First-principles data

Pd$_{8}$AuIn$_{2}$ in C2/m, No. 12 by r2SCAN -> conventional cell volume (Z = 2) 351.6 Å³
ZrVF$_{6}$ in I4/mmm, No. 139 by PET-OMat-S (machine-learned potential) -> conventional cell volume 283.3 Å³, number of atoms in the cell 16